* CaPbSr (Pnma): GLLB-SC calculated GLLB-SC band gap 0.96 eV
* BaSrNH (R3m): GLLB-SC calculated GLLB-SC band gap 3.67 eV